At the SevenNet-l3i5 (machine-learned potential) level, Ti6NbV2Zn3 (space group Cmmm) shows a conventional cell volume (Z = 2) of 380.1 Å³.
At the GGA-PBEsol level, Ti5Co6Zn (space group Immm) shows a conventional cell volume of 298.3 Å³ and a number of atoms in the cell of 24.
According to r2SCAN+rVV10, CsIn3Br6 (space group Pnnm) has a conventional cell volume (20 atoms) of 710.0 Å³.
At the r2SCAN+U+rVV10 level, BiNi2TiO6 (space group Pnma) shows a conventional cell volume (Z = 8) of 891.2 Å³.
At the LDA level, Cu2SiSe3 (space group Imm2) shows a conventional cell volume (Z = 2) of 240.0 Å³.
At the rVV10 level, LaBrI2 (space group Cmcm) shows a conventional cell volume (Z = 4) of 598.0 Å³.
According to r²SCAN, NaLi2YAs2 (space group P-3m1) has a conventional cell volume of 114.5 Å³ and a number of atoms in the cell of 6.
According to r2SCAN+U, Sr2VO(AsO4)2 (space group Cc) has a conventional cell volume (56 atoms) of 728.6 Å³ and a volume per atom of 13.01 Å³.
According to optB88-vdW, KCuF2 (space group P4/mmm) has a conventional cell volume (4 atoms) of 61.58 Å³.
According to r²SCAN, NiRhAs (space group P4/nmm) has a conventional cell volume (Z = 2) of 78.48 Å³ and a volume per atom of 13.08 Å³.
At the GGA-PBE level, Sr3Fe4Pb4 (space group Immm) shows a conventional cell volume (Z = 2) of 564.5 Å³.
At the r²SCAN level, Na6MgCd8Al8P16 (space group P1) shows a conventional cell volume (39 atoms) of 828.8 Å³.
At the PET-MAD-S 1.6 (machine-learned potential) level, MgLaYO4 (space group I4mm) shows a conventional cell volume (14 atoms) of 176.9 Å³.
At the GFN1-xTB (tight binding) level, NbW2MoS8 (space group P3m1) shows a conventional cell volume of 204.0 Å³, a number of atoms in the cell of 12 and a volume per atom of 17.00 Å³.
According to r2SCAN+U, MgCoP4O12 (space group C2/c) has a conventional cell volume (Z = 4) of 852.5 Å³.
At the LDA level, SrScZn2Ga2 (space group P-3m1) shows a conventional cell volume (Z = 1) of 117.5 Å³.
At the GGA-PBEsol level, RbCu2VS4 (space group Ama2) shows a conventional cell volume (Z = 4) of 705.5 Å³.
At the B3LYP level, CsPbBr3 (space group R-3c) shows a conventional cell volume (hexagonal axes) of 1313 Å³, a number of formula units Z of 6 and a volume per atom of 43.76 Å³.
At the MS2 level, Ga2Al3P4As (space group Imm2) shows a conventional cell volume of 415.7 Å³ and a number of atoms in the cell of 20.
According to r²SCAN, CsLi2(OH)3 (space group P2_1/m) has a conventional cell volume (18 atoms) of 204.1 Å³.
According to HISS, CuVO3 (space group Cmcm) has a conventional cell volume (Z = 4) of 283.6 Å³.
According to r²SCAN, Pb2HgSeTe2 (space group I4mm) has a conventional cell volume (Z = 2) of 377.7 Å³.
At the GGA-PBEsol level, Ca3PtO4 (space group I4/mmm) shows a conventional cell volume (Z = 2) of 213.7 Å³.
At the r²SCAN level, CsTlTa2O6 (space group Imma) shows a conventional cell volume of 623.6 Å³ and a number of formula units Z of 4.
According to r2SCAN+D3(BJ)-ATM, Ba2ScNaO4 (space group P4/mmm) has a conventional cell volume (Z = 1) of 148.1 Å³.
According to r2SCAN+U, BiNiRhO6 (space group P4_2nm) has a conventional cell volume of 206.3 Å³ and a number of formula units Z of 2.
At the GGA-PBEsol level, 15R-SiC (space group R3m) shows a conventional cell volume (hexagonal axes) of 309.4 Å³ and a number of atoms in the cell of 30.
At the HSEsol level, Cs7LiPt4Br8Cl16 (space group Cmm2) shows a conventional cell volume of 2235 Å³ and a number of formula units Z of 2.
According to PBEsol+D3(BJ), Sr3NBi (space group Pm-3m) has a conventional cell volume (Z = 1) of 133.3 Å³ and a volume per atom of 26.66 Å³.
At the r2SCAN+U level, Mn3Nb(PO4)4 (space group P1) shows a conventional cell volume (24 atoms) of 295.7 Å³.
According to GGA-PBEsol, Co2RhNi2Al5 (space group Amm2) has a conventional cell volume (20 atoms) of 237.7 Å³.
At the r²SCAN level, CuInS2 (space group R3m) shows a conventional cell volume (hexagonal axes, Z = 3) of 255.1 Å³.